First-principles data

r2SCAN+SOC predicts that L10 iron platinum (space group P4/mmm) has a total spin moment of 3.54 μB/formula unit.

r2SCAN+rVV10 predicts that BaThZn₄Si₄ (space group P4/mmm) has a magnetic moment of 0.00 μB per formula unit.

r2SCAN meta-GGA predicts that AcCuTeO₆ (space group P312) (remark: other calculations of this phase find no net moment) has a total magnetic moment of 2.00 μB per formula unit.

r2SCAN+rVV10 gives Ti2Nb4SnTe (space group Pmmm) (remark: the magnetic order is undecided) a total magnetic moment of 0.00 μB per formula unit.

r2SCAN+rVV10 gives CrOF (space group P42/mmc) a total spin moment of 0.00 μB per formula unit.

r2SCAN+rVV10 gives KTaSeS (space group P6₃mc) a net magnetic moment of 0.00 μB per formula unit.

PW91 predicts that Sc₂Fe₃Ga (space group P6₃/mmc) (remark: other calculations of this phase find no net moment) has a total magnetic moment per formula unit of 4.33 μB.

r2SCAN+rVV10 predicts that cubic cesium tin(IV) bromide has a total spin moment per formula unit of 0.00 μB.

r2SCAN meta-GGA gives Ta3Mn3N (space group I41md) (remark: the magnetic order is undecided) a total spin moment per formula unit of 2.65 μB.

r2SCAN meta-GGA predicts that CaPd₂Si (space group Pnma) has a magnetic moment of 0.00 μB per formula unit.

r2SCAN meta-GGA predicts that BaCaLa2O2F6 (space group P4mm) has a magnetic moment of 0.00 μB per formula unit.

r2SCAN meta-GGA gives Mn₃Ru (space group Cmcm) a total spin moment per formula unit of 3.90 μB.

r2SCAN+rVV10 gives TiRhGa (space group P6₃/mmc) a magnetic moment of 0.00 μB/formula unit.

r2SCAN meta-GGA predicts that indium(III) antimonide (space group C2/m) has a net moment per formula unit of 0.00 μB.

r2SCAN meta-GGA predicts that Na₃Sb₃O₆(AsO₄)₂ (space group P2₁/c) has a net magnetic moment of 0.00 μB per formula unit.

r2SCAN+U gives BaCaFeF₇ (space group P2/c) a total spin moment of 0.00 μB/formula unit.

r2SCAN meta-GGA predicts that LaPt₂Al₂ (space group P4/nmm) has a magnetic moment of 0.00 μB per formula unit.

HSE06 hybrid DFT gives CaMn2Bi2 (space group P-3m1) (remark: not the ground state) a magnetic moment of 9.99 μB per formula unit.

r2SCAN meta-GGA predicts that BaSrZrNbO₆ (space group P3) has a total magnetic moment of 0.00 μB/formula unit.

GGA-PBEsol gives SrV10O15 (space group Cmce) (remark: other calculations of this phase find no net moment) a magnetic moment per formula unit of 6.00 μB.

r2SCAN meta-GGA gives Pd4Pt7Sb (space group C2/m) a magnetic moment of 0.00 μB per formula unit.

GGA-PBE predicts that CsCaPS₄ (space group P2₁) has a magnetic moment of 0.00 μB/formula unit.

r2SCAN+U gives NaTlRhMo2O3(PO4)3 (space group P-1) a magnetic moment of 0.00 μB/formula unit.

r2SCAN meta-GGA gives Zr₈Pd₃Ag (space group P4/mmm) a total magnetic moment of 0.00 μB per formula unit.

GGA-PBE gives NaBiS2 (space group Fd-3m) a total spin moment of 0.00 μB per formula unit.

r2SCAN meta-GGA predicts that In₁₂Ga₁₁Si₂P₂₃ (space group Pm) has a magnetic moment of 0.00 μB/formula unit.

HSE06 hybrid DFT gives Sr₅CaSi₂O₁₀ (space group P2₁) a magnetic moment of 0.00 μB/formula unit.

r2SCAN meta-GGA predicts that cesium hexafluoroarsenate (space group R3̄m) has a total magnetic moment of 0.00 μB per formula unit.

HSE06 hybrid DFT predicts that Pr₂SOTe (space group F222) (remark: another spin order may be lower) has a total spin moment of 4.0 μB/formula unit.

r2SCAN meta-GGA predicts that TiNbB₂ (space group Amm2) has a total spin moment per formula unit of 0.00 μB.

r2SCAN meta-GGA gives B2 NiGa (space group Pm-3m) a net moment per formula unit of 0.00 μB.

r2SCAN+U gives Ni₃I₂O₁₂ (space group P3̄) a magnetic moment per formula unit of 0.00 μB.